Calculated properties

According to r²SCAN, monoclinic SrNi2BiSb (P21/m, #11) has an unscreened Drude ħω_p of 3.66 eV, a lowest bare plasma energy over all polarisations of 2.19 eV, a lowest plasmon energy of 13.79 eV, a Q_LSP (−ε′/ε″) at 633 nm of 0.31, a solar absorptance at zero transmittance of 44 % and a VLT (10 nm film) of 49 %.